DFT results

| crystal | space group | theory | result |
|---|---|---|---|
| hcp Y | - | r2SCAN | cell volume V 67.07 Å³; number of atoms in the cell 2 |
| Na2LuAgI6 | Fm-3m | PET-OMAD-S+D3(BJ) (machine-learned potential) | cell volume V 1522 Å³; number of formula units Z 4 |
| NaClF2 | R-3m | PBE | cell volume V (hexagonal axes) 216.7 Å³; number of formula units Z 3 |
| BaAg2O4 | I41/a | r2SCAN | cell volume V (Z = 4) 422.8 Å³ |
| Bi2Sb2Se3Te3 | Cm | PBE | cell volume V 663.0 Å³; number of atoms in the cell 20; volume per atom 33.15 Å³ |
| LaTeI | P2_1/c | r2SCAN | cell volume V (Z = 4) 485.5 Å³ |
| IrIn2 | Fddd | r2SCAN | cell volume V 959.0 Å³; number of formula units Z 16 |
| trigonal Te | P3121 | r2SCAN+rVV10 | cell volume V (3 atoms) 102.8 Å³ |
| Li3Lu4AuO8 | Pm | HSE06 | cell volume V 200.3 Å³; number of atoms in the cell 16 |
| Ni3PdSi8 | Pm-3m | MS0 | cell volume V 165.3 Å³; number of formula units Z 1 |
| CoMn2O6 | P-31m | r2SCAN+U+rVV10 | cell volume V (9 atoms) 92.61 Å³ |
| RuCo3Ge3Si | R3 | PBEsol | cell volume V (hexagonal axes) 294.1 Å³; number of formula units Z 3 |